r2SCAN+rVV10 run on vanadium(V) fluoride (VF5) (space group Pnma, no. 62) finished: entropy of lattice vibrations at 50 K = 20.4 J/(mol K), entropy of lattice vibrations at 100 K = 50.4 J/(mol K), entropy of lattice vibrations at 200 K = 104.4 J/(mol K), entropy of lattice vibrations at 298 K = 146.4 J/(mol K), entropy of lattice vibrations at 600 K = 236.4 J/(mol K), entropy of lattice vibrations at 1000 K = 309.0 J/(mol K)
r2SCAN+U run on Mn2InTaO6 (space group R3) finished: entropy of lattice vibrations at 50 K = 13 J/(mol K), entropy of lattice vibrations at 100 K = 53 J/(mol K), entropy of lattice vibrations at 200 K = 140 J/(mol K), entropy of lattice vibrations at 298 K = 213 J/(mol K), entropy of lattice vibrations at 600 K = 366 J/(mol K), entropy of lattice vibrations at 1000 K = 489 J/(mol K)
r2SCAN+rVV10 run on cesium enneachlorodithallate(III) (Cs3Tl2Cl9) (space group R-3c, no. 167) finished: entropy of lattice vibrations at 50 K = 133 J/(mol K), entropy of lattice vibrations at 100 K = 290 J/(mol K), entropy of lattice vibrations at 200 K = 498 J/(mol K), entropy of lattice vibrations at 298 K = 630 J/(mol K), entropy of lattice vibrations at 600 K = 871 J/(mol K), entropy of lattice vibrations at 1000 K = 1047 J/(mol K)
DFT (r2SCAN) run on Al11ZnLaO19 (space group P6_3mc, no. 186) finished: entropy of lattice vibrations at 50 K = 10 J/(mol K), entropy of lattice vibrations at 100 K = 58 J/(mol K), entropy of lattice vibrations at 200 K = 214 J/(mol K), entropy of lattice vibrations at 298 K = 394 J/(mol K), entropy of lattice vibrations at 600 K = 832 J/(mol K), entropy of lattice vibrations at 1000 K = 1210 J/(mol K)
r2SCAN+rVV10 run on C9H14AgN5S3 (space group P6_3/m, no. 176) finished: entropy of lattice vibrations at 50 K = 61 J/(mol K), entropy of lattice vibrations at 100 K = 154 J/(mol K), entropy of lattice vibrations at 200 K = 301 J/(mol K), entropy of lattice vibrations at 298 K = 416 J/(mol K), entropy of lattice vibrations at 600 K = 701 J/(mol K), entropy of lattice vibrations at 1000 K = 986 J/(mol K)
r2SCAN+U run on trirutile Fe2LiF6 (space group P4_2nm, no. 102) finished: entropy of lattice vibrations at 50 K = 10.8 J/(mol K), entropy of lattice vibrations at 100 K = 47.7 J/(mol K), entropy of lattice vibrations at 200 K = 132.3 J/(mol K), entropy of lattice vibrations at 298 K = 201.6 J/(mol K), entropy of lattice vibrations at 600 K = 344.7 J/(mol K), entropy of lattice vibrations at 1000 K = 455.4 J/(mol K)
r2SCAN+rVV10 run on In3AsS3 (space group Cm, no. 8) finished: entropy of lattice vibrations at 50 K = 44.8 J/(mol K), entropy of lattice vibrations at 100 K = 101.5 J/(mol K), entropy of lattice vibrations at 200 K = 190.4 J/(mol K), entropy of lattice vibrations at 298 K = 252.7 J/(mol K), entropy of lattice vibrations at 600 K = 369.6 J/(mol K), entropy of lattice vibrations at 1000 K = 457.8 J/(mol K)
DFT (r2SCAN) run on IrSc2BiO8 (space group Cmmm, no. 65) finished: entropy of lattice vibrations at 50 K = 12 J/(mol K), entropy of lattice vibrations at 100 K = 49 J/(mol K), entropy of lattice vibrations at 200 K = 139 J/(mol K), entropy of lattice vibrations at 298 K = 221 J/(mol K), entropy of lattice vibrations at 600 K = 400 J/(mol K), entropy of lattice vibrations at 1000 K = 546 J/(mol K)
DFT (r2SCAN) run on C15 Co2Zr (space group Fd-3m, no. 227) finished: entropy of lattice vibrations at 50 K = 7.2 J/(mol K), entropy of lattice vibrations at 100 K = 27.6 J/(mol K), entropy of lattice vibrations at 200 K = 66.0 J/(mol K), entropy of lattice vibrations at 298 K = 92.7 J/(mol K), entropy of lattice vibrations at 600 K = 143.1 J/(mol K), entropy of lattice vibrations at 1000 K = 180.9 J/(mol K)
DFT (r2SCAN) run on CoSi3P3 (space group P21) finished: entropy of lattice vibrations at 50 K = 2.8 J/(mol K), entropy of lattice vibrations at 100 K = 21.0 J/(mol K), entropy of lattice vibrations at 200 K = 76.3 J/(mol K), entropy of lattice vibrations at 298 K = 126.7 J/(mol K), entropy of lattice vibrations at 600 K = 235.2 J/(mol K), entropy of lattice vibrations at 1000 K = 321.3 J/(mol K)
DFT (r2SCAN) run on ZnP2N4 (space group R-3, no. 148) finished: entropy of lattice vibrations at 50 K = 2.1 J/(mol K), entropy of lattice vibrations at 100 K = 14.7 J/(mol K), entropy of lattice vibrations at 200 K = 47.6 J/(mol K), entropy of lattice vibrations at 298 K = 81.9 J/(mol K), entropy of lattice vibrations at 600 K = 168.7 J/(mol K), entropy of lattice vibrations at 1000 K = 247.8 J/(mol K)
r2SCAN+rVV10 run on Na2TcBr6 (space group P21/c) finished: entropy of lattice vibrations at 50 K = 70.2 J/(mol K), entropy of lattice vibrations at 100 K = 168.3 J/(mol K), entropy of lattice vibrations at 200 K = 302.4 J/(mol K), entropy of lattice vibrations at 298 K = 387.0 J/(mol K), entropy of lattice vibrations at 600 K = 541.8 J/(mol K), entropy of lattice vibrations at 1000 K = 655.2 J/(mol K)
r2SCAN+U run on MnMg2SbO6 (space group P1, no. 1) finished: entropy of lattice vibrations at 50 K = 4 J/(mol K), entropy of lattice vibrations at 100 K = 25 J/(mol K), entropy of lattice vibrations at 200 K = 91 J/(mol K), entropy of lattice vibrations at 298 K = 155 J/(mol K), entropy of lattice vibrations at 600 K = 302 J/(mol K), entropy of lattice vibrations at 1000 K = 423 J/(mol K)
r2SCAN+rVV10 run on TaCuRb2Se4 (space group Fddd, no. 70) finished: entropy of lattice vibrations at 50 K = 70.4 J/(mol K), entropy of lattice vibrations at 100 K = 157.6 J/(mol K), entropy of lattice vibrations at 200 K = 275.2 J/(mol K), entropy of lattice vibrations at 298 K = 350.4 J/(mol K), entropy of lattice vibrations at 600 K = 486.4 J/(mol K), entropy of lattice vibrations at 1000 K = 588.0 J/(mol K)
DFT (r2SCAN) run on monoclinic AlNbO4 (space group C2/m) finished: entropy of lattice vibrations at 50 K = 3.0 J/(mol K), entropy of lattice vibrations at 100 K = 16.2 J/(mol K), entropy of lattice vibrations at 200 K = 54.6 J/(mol K), entropy of lattice vibrations at 298 K = 91.2 J/(mol K), entropy of lattice vibrations at 600 K = 176.4 J/(mol K), entropy of lattice vibrations at 1000 K = 247.8 J/(mol K)
r2SCAN+rVV10 run on SrP2S6 (space group C2/c, no. 15) finished: entropy of lattice vibrations at 50 K = 36.0 J/(mol K), entropy of lattice vibrations at 100 K = 92.7 J/(mol K), entropy of lattice vibrations at 200 K = 189.0 J/(mol K), entropy of lattice vibrations at 298 K = 260.1 J/(mol K), entropy of lattice vibrations at 600 K = 403.2 J/(mol K), entropy of lattice vibrations at 1000 K = 514.8 J/(mol K)
DFT (r2SCAN) run on cupric molybdate (CuMoO4) (space group P-1, no. 2) finished: entropy of lattice vibrations at 50 K = 8.4 J/(mol K), entropy of lattice vibrations at 100 K = 30.0 J/(mol K), entropy of lattice vibrations at 200 K = 76.8 J/(mol K), entropy of lattice vibrations at 298 K = 116.4 J/(mol K), entropy of lattice vibrations at 600 K = 204.6 J/(mol K), entropy of lattice vibrations at 1000 K = 276.6 J/(mol K) [experimental value: standard entropy = 148.5 J/(mol K)]
DFT (r2SCAN) run on ordered Ag2Te0.5S2.5 (space group I4/m, no. 87) finished: entropy of lattice vibrations at 50 K = 31.0 J/(mol K), entropy of lattice vibrations at 100 K = 80.5 J/(mol K), entropy of lattice vibrations at 200 K = 152.5 J/(mol K), entropy of lattice vibrations at 298 K = 199.5 J/(mol K), entropy of lattice vibrations at 600 K = 284.5 J/(mol K), entropy of lattice vibrations at 1000 K = 348.0 J/(mol K)
DFT (r2SCAN) run on ZnGaAlS4 (space group I-4) finished: entropy of lattice vibrations at 50 K = 15.4 J/(mol K), entropy of lattice vibrations at 100 K = 53.2 J/(mol K), entropy of lattice vibrations at 200 K = 126.7 J/(mol K), entropy of lattice vibrations at 298 K = 183.4 J/(mol K), entropy of lattice vibrations at 600 K = 296.8 J/(mol K), entropy of lattice vibrations at 1000 K = 383.6 J/(mol K)
DFT (r2SCAN) run on NaYP2O7 (space group P21) finished: entropy of lattice vibrations at 50 K = 18 J/(mol K), entropy of lattice vibrations at 100 K = 58 J/(mol K), entropy of lattice vibrations at 200 K = 139 J/(mol K), entropy of lattice vibrations at 298 K = 205 J/(mol K), entropy of lattice vibrations at 600 K = 353 J/(mol K), entropy of lattice vibrations at 1000 K = 481 J/(mol K)
r2SCAN+U run on Cr3Zn2O8 (space group P6_3mc, no. 186) finished: entropy of lattice vibrations at 50 K = 9 J/(mol K), entropy of lattice vibrations at 100 K = 43 J/(mol K), entropy of lattice vibrations at 200 K = 131 J/(mol K), entropy of lattice vibrations at 298 K = 216 J/(mol K), entropy of lattice vibrations at 600 K = 407 J/(mol K), entropy of lattice vibrations at 1000 K = 564 J/(mol K)
r2SCAN+rVV10 run on Hg2GeO4 (space group Fddd) finished: entropy of lattice vibrations at 50 K = 30.1 J/(mol K), entropy of lattice vibrations at 100 K = 73.5 J/(mol K), entropy of lattice vibrations at 200 K = 142.1 J/(mol K), entropy of lattice vibrations at 298 K = 193.2 J/(mol K), entropy of lattice vibrations at 600 K = 299.6 J/(mol K), entropy of lattice vibrations at 1000 K = 385.0 J/(mol K)
r2SCAN+rVV10 run on NbBa3P3O (space group Pnma, no. 62) finished: entropy of lattice vibrations at 50 K = 39.2 J/(mol K), entropy of lattice vibrations at 100 K = 104.0 J/(mol K), entropy of lattice vibrations at 200 K = 204.0 J/(mol K), entropy of lattice vibrations at 298 K = 273.6 J/(mol K), entropy of lattice vibrations at 600 K = 405.6 J/(mol K), entropy of lattice vibrations at 1000 K = 505.6 J/(mol K)
DFT (r2SCAN) run on CeLi2P2 (space group P-3m1, no. 164) finished: entropy of lattice vibrations at 50 K = 7.5 J/(mol K), entropy of lattice vibrations at 100 K = 30.5 J/(mol K), entropy of lattice vibrations at 200 K = 83.0 J/(mol K), entropy of lattice vibrations at 298 K = 124.0 J/(mol K), entropy of lattice vibrations at 600 K = 205.5 J/(mol K), entropy of lattice vibrations at 1000 K = 268.0 J/(mol K)